DFT results

When Mg3ZnSeTe3 in Cm (biaxial ε_∥ = -0.75%, (100) plane) is calculated with r2SCAN, the lowest optical phonon at the zone centre (negative if imaginary) is 42.16 cm⁻¹.
When CsNaMg2Sb2 in P-3m1 is calculated with r2SCAN, the lowest optical phonon at the zone centre (negative if imaginary) is 47.55 cm⁻¹.
When V4W in R-3m (at 12 gigapascals) is calculated with r2SCAN, the lowest optical phonon at the zone centre (negative if imaginary) is 196.1 cm⁻¹.
We ran vdW-DF2 on Na3Sr3AsSb2 in P-62m and found that its lowest optical phonon at the zone centre (negative if imaginary) is 78.15 cm⁻¹.
When CuCN in R3m (on the lattice of AgCN) is calculated with LDA (remark: doubtful: it relaxed to a cell whose proportions differ from the given one's by over 8%), the lowest optical phonon at the zone centre (negative if imaginary) is 172.6 cm⁻¹.
We ran PBEsol on BaCF in C2/m and found that its lowest optical phonon at the zone centre (negative if imaginary) is 54.20 cm⁻¹, its mean electronic relative permittivity is 3.006 and its long-wavelength refractive index (mean over directions) is 1.734.
When WAlO4 in C2/m (+1% equibiaxial strain in (010), other strain components zero) is calculated with HSE06, the lowest optical phonon at the zone centre (negative if imaginary) is 155.4 cm⁻¹.
When Ni5AuSn2 in Amm2 is calculated with PBEsol, the lowest optical phonon at the zone centre (negative if imaginary) is 61.91 cm⁻¹, the electron-phonon coupling constant λ is 0.196 and the electrons' mean free path at 300 K is 10.01 nm.
When Cu5In in C2/m (-1.5% biaxial strain in the (001) plane) is calculated with r2SCAN, the lowest optical phonon at the zone centre (negative if imaginary) is 69.35 cm⁻¹.
When AgZn2BO4 in I-42m is calculated with SevenNet-0 (machine-learned potential), the lowest optical phonon at the zone centre (negative if imaginary) is 79.35 cm⁻¹.
When Sc7InN8 in Cmmm is calculated with r2SCAN, the lowest optical phonon at the zone centre (negative if imaginary) is 150.6 cm⁻¹, the mean lattice thermal conductivity at 300 K is 16.79 W/(m K) and the mean lattice thermal conductivity at 300 K with a single isotope of each element is 16.80 W/(m K).
We ran Stillinger-Weber (force field) on CdHgS2 in R3m (at 3 gigapascals) and found that its lowest optical phonon at the zone centre (negative if imaginary) is 45.00 cm⁻¹.